Calculated properties

HSE run on gallium(III) antimonide, (Te(Sb) + Te(Sb)) complex finished: total magnetic moment in charge state +2 = 0 μ_B
HSE run on β-Ga2O3 (C2/m), Ge on Ga's site next to interstitial O finished: total magnetic moment in charge state +2 = 1 μ_B, total magnetic moment in charge state +1 = 0 μ_B, total magnetic moment in charge state -1 = 0 μ_B
HSE run on indium gallium zinc oxide (#10), (Sn(Ga) + F(i)) complex, chemically ordered alloy finished: total magnetic moment in charge state +1 = 1 μ_B, total magnetic moment in charge state 0 = 0 μ_B
HSE run on wurtzite BeO (P63mc), vacancy of O next to interstitial H (remark: the atom fills the vacancy) finished: total magnetic moment in charge state +1 = 0 μ_B
HSE run on dicopper oxide (#224), (H(i) + H(i)) complex (remark: the host may rearrange around H_i–H_i(-2)) finished: total magnetic moment in charge state -2 = 0 μ_B
HSE run on alpha-quartz silicon(IV) oxide (#154), (Mg(Si) + F(i)) complex (remark: Mg_Si–F_i(-1) can rearrange into a lower defect; Mg_Si–F_i can rearrange into a lower defect) finished: total magnetic moment in charge state -1 = 0 μ_B
HSE run on α-aluminium oxide (#167), (C(Al) + C(Al)) complex finished: total magnetic moment in charge state +4 = 2 μ_B, total magnetic moment in charge state +3 = 1 μ_B, total magnetic moment in charge state +2 = 0 μ_B, total magnetic moment in charge state -2 = 0 μ_B
HSE run on gallium monoarsenide, (Mg(Ga) + Mg(Ga)) complex finished: total magnetic moment in charge state -2 = 0 μ_B
HSE run on HfZrO4 (Pc), Al on Hf's site next to La on Zr's site, an ordered alloy (remark: Al_Hf–La_Zr(0) can rearrange into a lower defect; the host may rearrange around Al_Hf–La_Zr(0); Al_Hf–La_Zr can rearrange into a lower defect) finished: total magnetic moment in charge state 0 = 0 μ_B
HSE run on monoclinic zirconium oxide (#14), (F(O) + Si(Zr)) complex finished: total magnetic moment in charge state +1 = 0 μ_B, total magnetic moment in charge state -1 = 0 μ_B
HSE run on m-hafnium dioxide, (Al(Hf) + S(O)) complex (remark: a level of Al_Hf–S_O may be missing) finished: total magnetic moment in charge state +3 = 0 μ_B, total magnetic moment in charge state -1 = 0 μ_B
HSE run on tetragonal rutile tin(IV) oxide, (Ga(Sn) + Ga(Sn)) complex (remark: the host may rearrange around Ga_Sn–Ga_Sn(+1)) finished: total magnetic moment in charge state +1 = 3 μ_B
HSE run on 4H-carborundum, (P(Si) + C(i)) complex finished: total magnetic moment in charge state +3 = 0 μ_B, total magnetic moment in charge state +2 = 1 μ_B, total magnetic moment in charge state 0 = 1 μ_B, total magnetic moment in charge state -1 = 0 μ_B
HSE run on aluminium nitride, (Mg(Al) + Va(Al)) complex (remark: Mg_Al–v_Al can rearrange into a lower defect) finished: total magnetic moment in charge state -2 = 2 μ_B, total magnetic moment in charge state -3 = 1 μ_B
HSE run on gallium monophosphide, (S(P) + Va(P)) complex (remark: S_P–v_P(-2) can rearrange into a lower defect; S_P–v_P can rearrange into a lower defect) finished: total magnetic moment in charge state -2 = 0 μ_B
HSE run on cubic indium sesquioxide, (N(O) + Va(O)) complex (remark: the host may rearrange around N_O–v_O(+6); N_O–v_O(+6) may not be converged) finished: total magnetic moment in charge state +6 = 1 μ_B